| Crystal | Space group | Theory | Result |
|---|---|---|---|
| MgNiF4 | I41md | r2SCAN+U | one-dimensional r.m.s. amplitude of vibration of magnesium atoms at 0 K 0.050 Å; one-dimensional r.m.s. amplitude of vibration of nickel atoms at 0 K 0.039 Å; one-dimensional r.m.s. amplitude of vibration of fluorine atoms at 0 K 0.059 Å |
| monoclinic K3Y2ScS6 | C2/m | r2SCAN+rVV10 | one-dimensional r.m.s. amplitude of vibration of potassium atoms at 0 K 0.059 Å; one-dimensional r.m.s. amplitude of vibration of yttrium atoms at 0 K 0.040 Å; one-dimensional r.m.s. amplitude of vibration of scandium atoms at 0 K 0.047 Å; one-dimensional r.m.s. amplitude of vibration of sulfur atoms at 0 K 0.052 Å |
| orthorhombic NaO2 (sodium hyperoxide) | Pnnm | DFT-r2SCAN | one-dimensional r.m.s. amplitude of vibration of sodium atoms at 0 K 0.070 Å; one-dimensional r.m.s. amplitude of vibration of oxygen atoms at 0 K 0.077 Å |
| tetragonal spinel manganese orthotitanate | - | r2SCAN+U | one-dimensional r.m.s. amplitude of vibration of manganese atoms at 0 K 0.044 Å; one-dimensional r.m.s. amplitude of vibration of titanium atoms at 0 K 0.041 Å; one-dimensional r.m.s. amplitude of vibration of oxygen atoms at 0 K 0.055 Å |
| hexagonal Dy(OH)3 | P63/m | DFT-r2SCAN | one-dimensional r.m.s. amplitude of vibration of dysprosium atoms at 0 K 0.032 Å; one-dimensional r.m.s. amplitude of vibration of oxygen atoms at 0 K 0.061 Å; one-dimensional r.m.s. amplitude of vibration of hydrogen atoms at 0 K 0.152 Å |
| defect stannite zinc selenogallate | - | DFT-r2SCAN | one-dimensional r.m.s. amplitude of vibration of zinc atoms at 0 K 0.048 Å; one-dimensional r.m.s. amplitude of vibration of gallium atoms at 0 K 0.044 Å; one-dimensional r.m.s. amplitude of vibration of selenium atoms at 0 K 0.043 Å |
| löllingite-type ruthenium diarsenide | - | DFT-r2SCAN | one-dimensional r.m.s. amplitude of vibration of ruthenium atoms at 0 K 0.030 Å; one-dimensional r.m.s. amplitude of vibration of arsenic atoms at 0 K 0.035 Å |
| Cu2Al6O5(BO3)4 | Cm | DFT-r2SCAN | one-dimensional r.m.s. amplitude of vibration of copper atoms at 0 K 0.046 Å; one-dimensional r.m.s. amplitude of vibration of aluminum atoms at 0 K 0.043 Å; one-dimensional r.m.s. amplitude of vibration of boron atoms at 0 K 0.050 Å; one-dimensional r.m.s. amplitude of vibration of oxygen atoms at 0 K 0.053 Å |
| pyrochlore Lu2V2O7 | - | r2SCAN+U | one-dimensional r.m.s. amplitude of vibration of lutetium atoms at 0 K 0.037 Å; one-dimensional r.m.s. amplitude of vibration of vanadium atoms at 0 K 0.042 Å; one-dimensional r.m.s. amplitude of vibration of oxygen atoms at 0 K 0.057 Å |
| orthorhombic CaMg2CrN4 | Pmn21 | DFT-r2SCAN | one-dimensional r.m.s. amplitude of vibration of calcium atoms at 0 K 0.050 Å; one-dimensional r.m.s. amplitude of vibration of magnesium atoms at 0 K 0.052 Å; one-dimensional r.m.s. amplitude of vibration of chromium atoms at 0 K 0.035 Å; one-dimensional r.m.s. amplitude of vibration of nitrogen atoms at 0 K 0.056 Å |
| nalipoite (NaLi2PO4) | - | DFT-r2SCAN | one-dimensional r.m.s. amplitude of vibration of sodium atoms at 0 K 0.068 Å; one-dimensional r.m.s. amplitude of vibration of lithium atoms at 0 K 0.080 Å; one-dimensional r.m.s. amplitude of vibration of phosphorus atoms at 0 K 0.041 Å; one-dimensional r.m.s. amplitude of vibration of oxygen atoms at 0 K 0.059 Å |
| (H3O)2KAlF6 | Pa-3 | DFT-r2SCAN | one-dimensional r.m.s. amplitude of vibration of potassium atoms at 0 K 0.061 Å; one-dimensional r.m.s. amplitude of vibration of aluminum atoms at 0 K 0.049 Å; one-dimensional r.m.s. amplitude of vibration of oxygen atoms at 0 K 0.073 Å; one-dimensional r.m.s. amplitude of vibration of hydrogen atoms at 0 K 0.127 Å; one-dimensional r.m.s. amplitude of vibration of fluorine atoms at 0 K 0.069 Å |